* ZnPtSb in F-43m: rSCAN ΔEf -0.4 eV atom⁻¹
* MgB2F8 in No. 12: r2SCAN (remark: doubtful: it includes the strain energy of another functional's geometry) ΔEf -3.3 eV atom⁻¹
* SnAl3Cu8Ti4 in No. 221: r2SCAN ΔEf -0.3 eV atom⁻¹
* CeCaN2 in No. 166: r2SCAN ΔEf -1.5 eV atom⁻¹
* AcZr2N3 in Immm: r2SCAN ΔEf -1.7 eV atom⁻¹
* AuI in No. 138: vdW-DF2 (remark: it relaxed far from the starting structure) ΔEf -0.2 eV atom⁻¹; vs lab value: formation enthalpy 0.0041 eV/atom (298 K)
* ZnHg2S3 in No. 1: r2SCAN+rVV10 ΔEf -0.5 eV atom⁻¹
* MnY6As2 in No. 189: r2SCAN+rVV10 ΔEf -0.8 eV atom⁻¹
* rock-salt BaTe in Fm-3m: BEEF-vdW ΔEf -1.9 eV atom⁻¹; vs lab value: formation enthalpy -269.6 kJ/mol
* CoYCa in No. 63: r2SCAN ΔEf 0.0 eV atom⁻¹
* Sn6Ir7Sc4 in No. 229: r2SCAN ΔEf -0.7 eV atom⁻¹
* CoCrP in No. 62: r2SCAN ΔEf -0.6 eV atom⁻¹